Computed values

GaCoOsTi [F-43m] / DFT-r2SCAN / unit cell volume (Z = 4): 211.2 Å³ / volume per atom: 13.20 Å³
AuAlGeSe4 [C2] / PET-MAD-S 1.6 (machine-learned potential) / unit cell volume (Z = 2): 348.1 Å³ / volume per atom: 24.86 Å³
Cd2AlBiO6 [R3] / MACE-MPA-0 (machine-learned potential) / unit cell volume (hexagonal axes, Z = 3): 387.0 Å³
ZrO2 [P42/nmc] / SevenNet-l3i5+D3(BJ) (machine-learned potential) / unit cell volume: 68.89 Å³ / number of formula units Z: 2
CaSr3S4 [P4/mmm] / MACE-MPA-0 (machine-learned potential) / unit cell volume (8 atoms): 214.2 Å³
Pd8Mn [I4/mmm] / r2SCAN+rVV10 / unit cell volume: 264.6 Å³ / number of atoms in the cell: 18 / volume per atom: 14.70 Å³
NbAlCa2O6 [I4/m] / DFT-HSE06 / unit cell volume (20 atoms): 221.2 Å³
YNi2 [Fd-3m] / DFT-r2SCAN / unit cell volume: 361.2 Å³ / number of atoms in the cell: 24 / volume per atom: 15.05 Å³
AlLiNiSc [F-43m] / MACE-MPA-0 (machine-learned potential) / unit cell volume (16 atoms): 237.1 Å³
Cd2Ni3Fe3C2 [P4mm] / PET-OMat-S (machine-learned potential) / unit cell volume (10 atoms): 115.3 Å³ / volume per atom: 11.53 Å³
Mo3WSTe7 [Pm] / r2SCAN+rVV10 / unit cell volume: 302.7 Å³ / number of formula units Z: 1 / volume per atom: 25.22 Å³
PtLa6O12 [R-3] / DFT-r2SCAN / unit cell volume (hexagonal axes, Z = 3): 916.6 Å³